Computed values

At the r²SCAN level, Ba2CuAu (Pmc21) shows an energy above hull of 33 meV/atom, a cohesive energy of 3.24 eV/atom, a states at Fermi level of 0.62 per eV per atom, an unenhanced Sommerfeld coefficient of 5.88 mJ/(mol K²), a density of 6.76 g/cm³ and a formation energy with spin-orbit coupling of -0.392 eV/atom.
At the r2SCAN+U level, Ni4BaO8 (R-3m, No. 166) shows an isochoric heat capacity (50 K) of 30 J/(mol K), an isochoric heat capacity (100 K) of 72 J/(mol K), an isochoric heat capacity (200 K) of 168 J/(mol K), an isochoric heat capacity (298 K) of 230 J/(mol K), an isochoric heat capacity (600 K) of 295 J/(mol K) and an isochoric heat capacity (1000 K) of 313 J/(mol K).
At the r²SCAN level, Pt8AuB5 (C2/m) shows an energy above hull of 88 meV/atom, a cohesive energy of 5.86 eV/atom, a states at Fermi level of 0.19 per eV per atom, an unenhanced Sommerfeld coefficient of 6.4 mJ/(mol K²), a density of 16.53 g/cm³ and a formation energy with spin-orbit coupling of -0.127 eV/atom.
At the r²SCAN level, Mn4Sb3Te (P-6m2, No. 187) shows an energy above hull of 49 meV/atom, a cohesive energy of 3.13 eV/atom, a states at Fermi level of 0.37 per eV per atom, an unenhanced Sommerfeld coefficient of 6.88 mJ/(mol K²), a density of 6.56 g/cm³ and a formation energy with spin-orbit coupling of -0.277 eV/atom.
At the r²SCAN level, Bi2Ni2Sr (I4/mmm, No. 139) shows an energy above hull of 138 meV/atom, a cohesive energy of 3.42 eV/atom, a states at Fermi level of 0.48 per eV per atom, an unenhanced Sommerfeld coefficient of 5.70 mJ/(mol K²), a density of 8.81 g/cm³ and a formation energy with spin-orbit coupling of -0.246 eV/atom.
According to r2SCAN+U, Tl2Mn(H2P2O7)2·2H2O (P-1, No. 2) has an isochoric heat capacity (50 K) of 121 J/(mol K), an isochoric heat capacity (100 K) of 214 J/(mol K), an isochoric heat capacity (200 K) of 338 J/(mol K), an isochoric heat capacity (298 K) of 431 J/(mol K), an isochoric heat capacity (600 K) of 589 J/(mol K) and an isochoric heat capacity (1000 K) of 673 J/(mol K).
At the r2SCAN+rVV10 level, ordered BaAs0.5P0.5 (Cm, No. 8) shows a vibrational entropy (50 K) of 13.8 J/(mol K), a vibrational entropy (100 K) of 35.2 J/(mol K), a vibrational entropy (200 K) of 64.8 J/(mol K), a vibrational entropy (298 K) of 83.6 J/(mol K), a vibrational entropy (600 K) of 117.8 J/(mol K) and a vibrational entropy (1000 K) of 143.0 J/(mol K).
According to r²SCAN, Zn2V4CN (P-3m1, No. 164) has an energy above hull of 55 meV/atom, a cohesive energy of 4.85 eV/atom, a states at Fermi level of 0.41 per eV per atom, an unenhanced Sommerfeld coefficient of 7.68 mJ/(mol K²) and a density of 6.40 g/cm³.
At the r²SCAN level, SnCu2Pd8 (C2/m, No. 12) shows an energy above hull of 13 meV/atom, a cohesive energy of 4.22 eV/atom, a states at Fermi level of 0.61 per eV per atom, an unenhanced Sommerfeld coefficient of 15.7 mJ/(mol K²), a density of 11.24 g/cm³ and a formation energy with spin-orbit coupling of -0.226 eV/atom.
According to r²SCAN, AlNi2La (R-3m, No. 166) has an energy above hull of 0.0 meV/atom, a cohesive energy of 4.71 eV/atom, a states at Fermi level of 0.65 per eV per atom, an unenhanced Sommerfeld coefficient of 6.16 mJ/(mol K²) and a density of 6.38 g/cm³.
At the PBEsol+DMFT level, Ni2Co3V (C2/m, No. 12) shows an electronic heat capacity coefficient γ of 38.304 mJ/(mol K²).
According to r²SCAN, Ti2Pd9Cu (P4/mmm) has an energy above hull of 7 meV/atom, a cohesive energy of 4.66 eV/atom, a states at Fermi level of 0.57 per eV per atom, an unenhanced Sommerfeld coefficient of 16.2 mJ/(mol K²) and a density of 10.59 g/cm³.